monoclinic Al2Cl8V (C2/c), temp. 300 K; r2SCAN+U+rVV10; frequency ω at which the normalized cumulative κL reaches 50% 33 cm⁻¹; frequency ω at which the normalized cumulative κL reaches 90% 159 cm⁻¹
rhombohedral Ni2O6SnZr (R3), temp. 600 K; r2SCAN+U; frequency ω at which the normalized cumulative κL reaches 50% 69 cm⁻¹; frequency ω at which the normalized cumulative κL reaches 90% 183 cm⁻¹
monoclinic DyO4Ta (C2/c), temp. 300 K; r²SCAN; frequency ω at which the normalized cumulative κL reaches 50% 66 cm⁻¹; frequency ω at which the normalized cumulative κL reaches 90% 281 cm⁻¹
orthorhombic O4S3Y4 (Amm2), temp. 600 K; r²SCAN; frequency ω at which the normalized cumulative κL reaches 50% 73 cm⁻¹; frequency ω at which the normalized cumulative κL reaches 90% 352 cm⁻¹
monoclinic AgCrS4Zr (P2/m), temp. 300 K; r²SCAN; frequency ω at which the normalized cumulative κL reaches 50% 118 cm⁻¹; frequency ω at which the normalized cumulative κL reaches 90% 253 cm⁻¹
rhombohedral CoO24P6Ti4 (R-3), temp. 300 K; r2SCAN+U; frequency ω at which the normalized cumulative κL reaches 50% 58 cm⁻¹; frequency ω at which the normalized cumulative κL reaches 90% 250 cm⁻¹